First-principles data

nickel titanium molybdenum oxide NiTiMoO<sub>6</sub> (space group No. 2)
functional: r2SCAN+U
volume of the conventional unit cell: 228.6 Å³
number of atoms in the cell: 18

stannic oxide (space group No. 12)
functional: HSE06
unit cell volume (18 atoms): 229.3 Å³

BiCaBaSbO<sub>6</sub> (space group No. 146)
functional: r2SCAN+D3(BJ)
unit cell volume (hexagonal axes): 444.0 Å³
number of atoms in the cell: 30

Al<sub>4</sub>N<sub>3</sub>As (space group No. 8)
functional: r²SCAN
conventional cell volume (16 atoms): 207.9 Å³